Within HSE06, Si4Ge2SnC in Cm is found to have a volume of the unit cell of 319.0 Å³, a number of formula units Z of 2 and a volume per atom of 19.94 Å³.